First-principles data

formula; space group; system; functional; electronic permittivity, as AMSET was given it
In1 La1 O3; P6_3cm; -; perturbation theory (r2SCAN); 4.2
ordered CdSnSb0.5P1.5; C2; -; perturbation theory (r2SCAN); 12.7
SrZnOSe; P63mc; temperature: 600, bands: hse06, carriers: holes, doping: 19; perturbation theory (r2SCAN); 4.8